* ordered In0.2Ga0.8P0.8Sb0.2 (R3m, rhombohedral): PBEsol unit cell volume (hexagonal axes) 681.5 Å³, number of atoms in the cell 30